formula & symmetry & method & remark & result \\
\hline
MoMn3C & Pm-3m & DFT (r2SCAN) & - & magnetic moment 0.01 μB per formula unit \\
CrWN2 & Cm & DFT (r2SCAN) & - & net moment per formula unit 0.00 μB \\
CsPd4SiP2 & P4/mmm & DFT (r2SCAN) & - & net magnetic moment 0.00 μB per formula unit \\
CrNbCSi & R3m & DFT-PBEsol & - & magnetic moment 0.40 μB per formula unit \\
Zr36In18N19 & P3m1 & DFT (r2SCAN) & - & magnetic moment 0.00 μB/formula unit \\
CaPtP & I41md & DFT (r2SCAN) & - & net magnetic moment per formula unit 0.00 μB \\
CuCrV2O8 & C2/m & PBE+U & another spin order may be lower & magnetic moment per formula unit 1.00 μB \\
Ti5Tl & R32 & DFT (r2SCAN) & - & total magnetic moment per formula unit 0.00 μB \\
Ba3Rh2In2 & Pbcm & r2SCAN+rVV10 & - & total magnetic moment 0.00 μB per formula unit \\
Ba3SrRh2O8 & P-3m1 & hybrid DFT (HSE06) & another spin order may be lower & net moment per formula unit 2.00 μB \\
Sc5Te4 & I4/m & DFT (r2SCAN) & the magnetic order is undecided & net magnetic moment 4.24 μB per formula unit \\
Mn11Ge8 & Pnma & DFT (r2SCAN) & - & net moment 32.62 μB/formula unit \\
NaSrCaSiO4F & Ima2 & DFT (r2SCAN) & - & net moment 0.00 μB per formula unit \\
Ti5N2 & C2/c & DFT (r2SCAN) & - & total spin moment per formula unit 0.00 μB \\
Al(NH3)2Br3 & C2/m & HSE06+D3 & - & magnetic moment 0.00 μB/formula unit \\
ScFe6Sn6 & P6/mmm & DFT (r2SCAN) & - & total magnetic moment 0.00 μB per formula unit \\
L12 Fe3Pt & - & DFT-PBE & - & magnetic moment per formula unit 8.09 μB \\
BiCu7O12 & Im-3 & r2SCAN+U & - & magnetic moment 0.00 μB/formula unit \\
RaBaFe4O8 & P312 & r2SCAN+U & - & magnetic moment per formula unit 0.00 μB \\
TlCuTa2S4 & P3m1 & r2SCAN+rVV10 & - & magnetic moment per formula unit 0.00 μB \\
LiAgMgSnO4 & P21/c & r2SCAN+rVV10 & - & magnetic moment 0.00 μB per formula unit \\
WCo2 & Fd-3m & DFT-PBEsol & - & total magnetic moment 0.44 μB per formula unit \\
Ba3MnAsF5 & P63mc & r2SCAN+U & - & total magnetic moment per formula unit 0.00 μB \\
NiGe & P213 & DFT (r2SCAN) & - & magnetic moment 0.00 μB per formula unit \\
FeCoPd2 & Fm-3m & DFT-PBE & another spin order may be lower & magnetic moment 5.60 μB/formula unit \\
Ca2MnO3 & Fddd & hybrid DFT (HSE06) & - & net magnetic moment 0.00 μB/formula unit \\
K3Pd6B2 & R-3m & DFT (r2SCAN) & - & magnetic moment 0.00 μB per formula unit \\
MnZnGe & P4/nmm & DFT-PBEsol & not the ground state & total magnetic moment per formula unit 1.84 μB \\
GdAgOTe & P4/nmm & rMS-RPBEl & another spin order may be lower & magnetic moment 7.0 μB/formula unit \\
BiCu(PO4)2 & P21/m & DFT (r2SCAN) & - & total spin moment 0.00 μB per formula unit \\
Sr6Sb3O2 & I4/mmm & r2SCAN+rVV10 & - & net magnetic moment 0.00 μB/formula unit \\
Mo2Co3Ni & P-6m2 & DFT-PBEsol & doubtful; another spin order may be lower & total magnetic moment per formula unit 1.72 μB \\